| Crystal | Symmetry | Case | Method | Remark | Result |
|---|---|---|---|---|---|
| silicon-I | - | substitutional Zn next to a native Si interstitial (Zn_{Si}–Si_{i}) | hybrid DFT (HSE06) | Zn_Si–Si_i(+2) has rearranged away from the named sites | total magnetization for charge state q = +2 0 μB |
| Cs4Na2ScGaF12 | No. 166 | - | hybrid DFT (HSE06) | - | calculated min. direct gap 8.93 eV; calculated band gap in the presence of spin-orbit coupling 8.91 eV |
| Hf6IrSe2 | P-62m | - | DFT (r2SCAN) | - | n(Hf 5d) per atom summed over filled states 3.2; centre of gravity of the occupied Hf 5d states with respect to the Fermi energy -2.45 eV; n(Ir 5d) per atom summed over filled states 7.8; centre of gravity of the occupied Ir 5d states with respect to the Fermi energy -3.87 eV; n(Se 4p) per atom summed over filled states 4.3; centre of gravity of the occupied Se 4p states with respect to the Fermi energy -6.01 eV |
| AgTaS3 | Cmcm | Ti on Ta's site, in the growth that favours it most | r2SCAN with HSE06 band edges | - | E_form (EF at midgap) 0.71 eV |
| K4Np3MoO12 | Im-3m | - | DFT (r2SCAN) | - | net spin moment 0.15 μB/atom |
| Ca4NpN4 | No. 12 | - | DFT (r2SCAN) | - | net spin moment 0.00 μB/atom |
| HfNiGe | P-6m2 | - | LAK | - | calculated energy gap 0.00 eV |
| ZnFeSiO4 | No. 63 | - | hybrid DFT (HSE06) | - | calculated min. direct gap 2.53 eV |